According to DFT-PBEsol, PdPt3Ge8 (Pm-3m) has a unit-cell volume of 216.1 Å³ and a number of formula units Z of 1.

At the DFT-PBEsol level, rock-salt titanium carbide (Fm3̄m, #225) shows a unit cell volume (8 atoms) of 79.21 Å³ and a volume per atom of 9.902 Å³.

According to DFT-PBEsol, BaAs₂P (C2/m, #12) has a cell volume of 413.6 Å³ and a number of formula units Z of 4.

According to DFT-r2SCAN, MgZn₃Se₄ (I4̄2m, #121) has a conventional cell volume (16 atoms) of 377.1 Å³.

At the DFT-r2SCAN level, BaSc₂OF₆ (Amm2, #38) shows a cell volume (20 atoms) of 280.8 Å³ and a volume per atom of 14.04 Å³.

At the DFT-PBEsol level, ZrW4Mo5 (P4/mmm) shows a conventional cell volume (Z = 1) of 159.6 Å³.

According to DFT-r2SCAN, Pd₁₅InSn₄ (P4/mmm, #123) has a unit-cell volume (20 atoms) of 320.2 Å³.

According to PET-OMat-S (machine-learned potential), K₃In₃Bi₂ (P6̄m2, #187) has a volume of the unit cell of 315.8 Å³ and a number of atoms in the cell of 8.